## CaIrO3-type iron sesquioxide, ε_biax = -1.6% in the (001) plane
DFT-r2SCAN results
longest Fe bond length in the first coordination shell: 2.644 Å
ε_zz (z normal to the (001) plane): 2.329 %